When NiRh2Sb3 in P63/mmc is calculated with r2SCAN+rVV10, the volume is 19.4 Å³ per atom.
We ran r2SCAN+rVV10 on Sr8Bi5As in I-4 (remark: metallic, and in good metals electrons carry most of the heat) and found that its bulk over shear modulus is 2.12, its longitudinal sound speed is 3.01 km/s, its transverse sound speed is 1.62 km/s, its mean sound speed is 1.81 km/s, its Debye temperature is 164 K and its minimum lattice thermal conductivity is 0.32 W/(m K).
We ran DFT-r2SCAN on LuYCo2C2(012) in Pmmm and found that its work function is 3.06 eV.
We ran r2SCAN+U on a neutral Ni vacancy in SrNi4O8 in R-3m (site 9d at 0.5 0 0.5, Ni-rich) and found that its change of net moment is 0.0 μB.
We ran r2SCAN + SOC on negative charge carriers (e⁻) in Zn3GaRhO6 in R3m (remark: The undoped crystal's own electrons and holes change the coefficient by 10 μV/K or more up to 10¹⁸ per cm³ at 900 K, and the second set's often at heavier doping and lower temperature too. Those values hang on the gap, and on giving electrons and holes the same relaxation time. r2SCAN usually makes a gap too narrow. HSE06 gives these bands a gap of 2.30 eV) and found that its Seebeck coefficient at 600 K (doping 1e+18 per cm³) is -445 μV/K, its Seebeck coefficient at 600 K (doping 1e+19 per cm³) is -252 μV/K and its Seebeck coefficient at 600 K (doping 1e+20 per cm³) is -92 μV/K.
When Ta2MnFeIr2Zn2 in P-4m2 is calculated with DFT-r2SCAN, the absorption of a small sphere in water (400 to 700 nm) is 9.8 μm²/μm³ and the absorption of a small sphere in water (700 to 1350 nm) is 4.9 μm²/μm³.
We ran MACE-MPA-0+D3(BJ) (machine-learned potential) on cinnabar-type HgSe in P3_221 (ε_biax = +1.5% in the (11-20) plane) and found that its lowest optical phonon at the zone centre (negative if imaginary) is 23.66 cm⁻¹.
When ScUSe4 in P2/m is calculated with r2SCAN+rVV10, the energy above hull is 56 meV/atom, the cohesive energy is 5.06 eV/atom, the density is 5.98 g/cm³ and the formation energy with spin-orbit coupling is -1.571 eV/atom.
We ran DFT-r2SCAN on Ba4PtRe2O12 in C2/m and found that its hole mass (along b) is 1.1 m_e and its hole mass (at 3° from c) is 30 m_e.
We ran DFT-r2SCAN on Pd12Au6Sn in R-3 and found that its states at the Fermi level is 0.57 per eV per atom.
We ran r2SCAN+rVV10 on RbNaCa2Cl6 in R3 and found that its electron density of states mass is 0.45 m_e, its effective density of conduction states at 300 K is 7.7e+18 per cm³, its distance to the next conduction band is 0.62 eV, its hole mass is 5.4 m_e, its hole density of states mass is 11 m_e and its effective density of valence states at 300 K is 8.9e+20 per cm³.
When CsTi2Cl7 in P2_1/m is calculated with r2SCAN+U+rVV10, the bulk modulus is 17 GPa.